First-principles data

With DFT-r2SCAN, we obtain for CsKMnF4 (space group P4/mmm) a net moment per formula unit of 0.00 μB.